First-principles data

Q: What does r2SCAN+rVV10 give for rhombohedral thallic iodate (space group R-3)?
A: The isochoric specific heat at 298 K is 0.346 J/(g K).